Simulation summary

According to r²SCAN+rVV10, the (101) surface of anti-Ruddlesden-Popper Ba4Sb2O (I4/mmm) (ending in half a plane of BaO over Ba, from the bulk band edges) has a surface ionization energy of 2.38 eV.
At the HSE level, the (001) surface of Rb2PtS2 (Immm) (Rb-terminated, with PtS2 beneath, from the bulk band edges) (remark: The ionisation energy lies outside the usual range, so it may be wrong) shows a surface ionization energy of 2.28 eV.
At the r²SCAN level, the (010) surface of TaSbO4 (Pnna) shows a surface ionization energy of 5.62 eV.
At the r²SCAN level, the (001) surface of Y7ScO12 (C2/c) (ending in Y over Y2O6, from the bulk band edges) shows a surface ionization energy of 4.94 eV.